{"compound": "Ca2SiF8", "space_group": "C2/m", "method": "DFT-r2SCAN", "unit cell volume (Z = 2) [Å³]": 269.5}
{"compound": "MgPbSSe", "space_group": "P3m1, trigonal", "method": "DFT-PBE", "unit cell volume [Å³]": 373.1, "number of formula units Z": 3, "volume per atom [Å³]": 31.09}
{"compound": "L21 GaTaRu₂", "method": "r2SCAN+rVV10", "unit cell volume [Å³]": 230.7, "number of atoms in the cell": 16}
{"compound": "Pd₃Pt₂Fe₃", "space_group": "P-4m2, tetragonal", "method": "DFT-r2SCAN", "unit cell volume [Å³]": 113.5, "number of atoms in the cell": 8}
{"compound": "MnWF5", "space_group": "Cm", "method": "r2SCAN+U", "unit cell volume [Å³]": 198.5, "number of atoms in the cell": 14, "volume per atom [Å³]": 14.18}
{"compound": "SnBa₃O₄", "space_group": "I4/mmm, tetragonal", "method": "DFT-HSE06", "unit cell volume (Z = 2) [Å³]": 315.2}
{"compound": "AgBSeS", "space_group": "Cc, monoclinic", "method": "DFT-r2SCAN", "unit cell volume (16 atoms) [Å³]": 339.2}
{"compound": "TaNbO5", "space_group": "Cm", "method": "DFT-HSE06", "unit cell volume [Å³]": 249.7, "number of atoms in the cell": 14}